First-principles data

When substitutional Li on the Zn site complexed with substitutional S on the O site in zincite (ZnO) is calculated with DFT-HSE06 (remark: Li_Zn–S_O(+3) has rearranged away from the named sites; Li_Zn–S_O(+3) may not be converged; a level of Li_Zn(0) may be missing; Li_Zn probably holds its hole too weakly here; the host may rearrange around S_O(+2)), the E_bind (positive means attraction) for Li_Zn^0 + S_O^+2 + h⁺ → (Li_Zn-S_O)^+3 is 2.80 eV.

We ran DFT-HSE06 on substitutional Be on the Ga site complexed with substitutional N on the O site in monoclinic Ga2O3 (remark: Be_Ga–N_O(+6) has rearranged away from the named sites; the host may rearrange around Be_Ga–N_O(+6); Be_Ga–N_O(+6) may not be converged) and found that its E_bind (positive means attraction) for Be_Ga^+1 + N_O^+4 + h⁺ → (Be_Ga-N_O)^+6 is 2.60 eV.

When substitutional Mg on the Al site complexed with an Al monovacancy in θ-Al2O3 is calculated with DFT-HSE06 (remark: Mg_Al–v_Al can rearrange into a lower defect), the E_bind (positive means attraction) for Mg_Al^-1 + V_Al^0 → (Mg_Al-V_Al)^-1 is -0.03 eV and the E_bind (positive means attraction) for Mg_Al^-1 + V_Al^-1 → (Mg_Al-V_Al)^-2 is -0.26 eV.

We ran DFT-HSE06 on substitutional C complexed with substitutional N in diamond-cubic Ge and found that its E_bind (positive means attraction) for EF at the VBM is 0.12 eV, its E_bind (positive means attraction) for EF at midgap is 0.44 eV, its E_bind (positive means attraction) for EF at the CBM is 0.82 eV and its E_bind (positive means attraction) for neutral pair from neutral constituents is 0.42 eV.

When substitutional N complexed with substitutional Si in cubic diamond (C) is calculated with DFT-HSE06, the E_bind (positive means attraction) for N_C^+1 + Si_C^0 → (N_C-Si_C)^+1 is 1.25 eV, the E_bind (positive means attraction) for N_C^0 + Si_C^0 → (N_C-Si_C)^0 is 1.27 eV and the E_bind (positive means attraction) for N_C^-1 + Si_C^0 → (N_C-Si_C)^-1 is 1.69 eV.

We ran DFT-HSE06 on substitutional S on the N site complexed with substitutional Si on the Al site in 2H-AlN and found that its E_bind (positive means attraction) for S_N^+1 + Si_Al^+1 → (S_N-Si_Al)^+2 is -0.68 eV, its E_bind (positive means attraction) for S_N^0 + Si_Al^+1 → (S_N-Si_Al)^+1 is 0.43 eV and its E_bind (positive means attraction) for S_N^0 + Si_Al^+1 + e⁻ → (S_N-Si_Al)^0 is 1.72 eV.

When a vacancy of Ge next to interstitial F in zinc-blende SiGe in F-43m (an ordered alloy) is calculated with DFT-HSE06 (remark: v_Ge–F_i can rearrange into a lower defect; v_Ge(0) can rearrange into a lower defect; F_i can rearrange into a lower defect), the E_bind (positive means attraction) for V_Ge^0 + F_i^-1 → (V_Ge-F_i)^-1 is 2.87 eV.

When substitutional F on the O site complexed with substitutional N on the O site in monoclinic ZrO2 in P21/c is calculated with DFT-r2SCAN (remark: F_O–N_O(+6) may not be converged), the E_bind (positive means attraction) for F_O^+1 + N_O^+5 → (F_O-N_O)^+6 is -0.54 eV.